DFT results

Task: estimate the r²SCAN result for InAgMg2 (Pmm2).
Answer: color coordinate L* 90, CIE a* 0.00, CIELAB yellow-blue coordinate b* 1 and CIELAB chroma C* 1

Q: What does r²SCAN with HSE06 band edges give for Ce at the Hf position (Ce_Hf) in ordered Hf0.5Ti0.5O2 (P-1) (remark: further charges may be stable)?
A: The ε(2+/0) − Ev is 0.53 eV, the Ec − ε(2+/0) is 4.39 eV, the acceptor ionization energy (0/-) is 3.49 eV and the Ec − ε(0/-) is 1.43 eV.

Task: estimate the r²SCAN result for TiCeAsO2 (Cmcm).
Answer: magnitude of the As quadrupole coupling constant 74.4 MHz, position of the highest-frequency peak in the arsenic NQR spectrum 37.2 MHz, zz component of the O electric-field-gradient tensor in its principal axis system -1.08 ×10²¹ V/m², electric field gradient asymmetry η at the oxygen nucleus 0.53, magnitude of the O quadrupole coupling constant 0.670 MHz and position of the highest-frequency peak in the oxygen NQR spectrum 0.191 MHz

Task: estimate the r²SCAN+U result for NiVO4 (C2/m).
Answer: vibrational Helmholtz free energy at 50 K 75 meV/atom, vibrational Helmholtz free energy at 100 K 74 meV/atom, vibrational Helmholtz free energy at 200 K 67 meV/atom, vibrational Helmholtz free energy at 298 K 53 meV/atom, vibrational Helmholtz free energy at 600 K -24 meV/atom and vibrational Helmholtz free energy at 1000 K -181 meV/atom